First-principles data

Task: estimate the r2SCAN result for glassy Ti-N-Zr (36 at.% N and 22 at.% Zr, balance Ti) (remark: a learned potential made the glass; this method failed its lab check).
Answer: thermal conductivity at 100 K 1.39 W m⁻¹ K⁻¹, thermal conductivity at 150 K 1.98 W m⁻¹ K⁻¹, thermal conductivity at 200 K 2.53 W m⁻¹ K⁻¹, thermal conductivity at 250 K 3.05 W m⁻¹ K⁻¹, thermal conductivity at 400 K 4.60 W m⁻¹ K⁻¹ and thermal conductivity at 500 K 5.64 W m⁻¹ K⁻¹